[DFT-PBE] WS3 (P6/mmm): unit-cell volume (Z = 3) = 333.9 Å³
[PBE+D3] Al5GaN4As2 (P31m): unit-cell volume = 170.1 Å³, number of atoms in the cell = 12, volume per atom = 14.17 Å³
[PET-MAD-S 1.6 (machine-learned potential)] rhombohedral silver bismuth selenide: unit-cell volume (hexagonal axes) = 298.9 Å³, number of formula units Z = 3
[DFT-r2SCAN] Mg4Ag5In (P4/mmm): unit-cell volume (Z = 1) = 183.3 Å³, volume per atom = 18.33 Å³
[mBEEF] TaNi2Si2 (I4/mmm): unit-cell volume = 124.1 Å³, number of atoms in the cell = 10, volume per atom = 12.41 Å³
[DFT-r2SCAN] Rb3PuF7 (Cm): unit-cell volume = 467.9 Å³, number of formula units Z = 2
[DFT-r2SCAN] AgCu2PS4 (I-42m): unit-cell volume = 294.7 Å³, number of formula units Z = 2, volume per atom = 18.42 Å³
[r2SCAN+rVV10] As2O3 (P21): unit-cell volume = 317.6 Å³, number of atoms in the cell = 20